{"formula": "La2Co3RuGe4", "sg": "#115", "xc": "WC", "remark": "doubtful: it includes the strain energy of another functional's geometry", "E_form [eV per atom]": -0.63}